cubic diamond (C) / r2SCAN meta-GGA / conventional cell volume (8 atoms): 45.21 Å³